Task: estimate the DFT (r2SCAN) result for K9Eu3Si12O32F2 (space group P-1, No. 2).
Answer: E_hull 0.0 meV per atom, crystal binding energy relative to isolated atoms 5.74 eV per atom and theoretical density 3.16 g cm⁻³